Simulation summary

La₈MgAg₂ intermetallic (space group No. 12) by r²SCAN → closest La–Ag contact distance 3.18 Å, closest La–Mg contact distance 3.31 Å
CdPdCl₄ (cadmium palladium chloride) (space group No. 14) by r2SCAN+rVV10 → closest Pd–Cl contact distance 2.32 Å, closest Cd–Cl contact distance 2.58 Å
Sc₂Cu intermetallic (space group No. 63) by r²SCAN → closest Sc–Cu contact distance 2.73 Å
Ca₂NiP₂ (calcium nickel phosphide) (space group No. 12) by r²SCAN → closest Ni–P contact distance 2.18 Å, closest Ca–P contact distance 2.93 Å
Ta14AuS2 (space group R-3) by r²SCAN → closest Ta–S contact distance 2.46 Å, NN Ta–Ta separation 2.62 Å, closest Ta–Au contact distance 2.86 Å
Sc₂Pd₅Pt intermetallic (space group No. 55) by r²SCAN → closest Sc–Pd contact distance 2.80 Å, closest Sc–Pt contact distance 2.80 Å, NN Pd–Pd separation 2.81 Å, closest Pd–Pt contact distance 2.81 Å
YIn₂Sn intermetallic (space group No. 123) by r²SCAN → NN In–In separation 3.22 Å, closest Y–Sn contact distance 3.22 Å
ScNbSnC (scandium niobium tin carbide) (space group No. 187) by r²SCAN → closest Nb–C contact distance 2.22 Å, closest Sc–C contact distance 2.26 Å, closest Nb–Sn contact distance 2.97 Å, closest Sc–Sn contact distance 3.11 Å